First-principles data

- NiFe(BO3)2 in R-3: r2SCAN+U field gradient Vzz (B) 2.78 ×10²¹ V/m², field gradient's asymmetry (B) 0.00, quadrupole coupling size (B) 2.73 MHz, highest NQR line (B) 1.36 MHz, field gradient Vzz (O) -7.89 ×10²¹ V/m², field gradient's asymmetry (O) 0.12
- Ga2Al2PSb3 in Fmm2: GGA-PBEsol (remark: doubtful) mean electronic relative permittivity 13.77, long-wavelength refractive index (mean over directions) 3.711